crystal  space group  system  method  remark  result
(11-20) MoAs surface  #187  5.0 Å thick film  PBEsol+DMFT  -  coefficient of the T-linear term in the electronic heat capacity 1.846 mJ/(mol K²)
Cr2Ni6Pt  #12  -  r2SCAN meta-GGA  -  E above hull 79 meV/atom; E_coh per atom 4.54 eV per atom; total density of states (TDOS) at EF 1.13 per eV per atom; band value of the electronic specific heat coefficient 23.85 mJ/(mol K²); crystal density 10.42 g cm⁻³; formation energy with SOC -0.028 eV per atom
V2MnRh9  #123  -  r2SCAN meta-GGA  -  E above hull 0.0 meV/atom; E_coh per atom 5.49 eV per atom; total density of states (TDOS) at EF 0.75 per eV per atom; band value of the electronic specific heat coefficient 21.4 mJ/(mol K²); crystal density 11.06 g cm⁻³
LaHfNbO5  #29  -  PET-MAD, harmonic, at constant volume, on a structure that the potential relaxed and DFT didn't  -  harmonic heat capacity at 298 K by a learned potential 157.6 J/(mol K)
amorphous As24Se68Te8  -  -  r²SCAN+rVV10  a learned potential made the glass  S_vib at T = 300 K 5.28 k_B per atom; E_ZPE 24.4 meV/atom
Sc3Rh2Al  #123  -  r2SCAN meta-GGA  -  E above hull 20 meV/atom; E_coh per atom 5.29 eV per atom; total density of states (TDOS) at EF 0.44 per eV per atom; band value of the electronic specific heat coefficient 6.24 mJ/(mol K²); crystal density 5.82 g cm⁻³
a-Mo0.77Cu0.23  -  -  r2SCAN meta-GGA  a learned potential made the glass; some cells are partly ordered  S_vib at T = 300 K 4.01 k_B per atom; E_ZPE 31.2 meV/atom
RuNi2Cu2  #44  -  PBEsol+DMFT  -  coefficient of the T-linear term in the electronic heat capacity 20.960 mJ/(mol K²)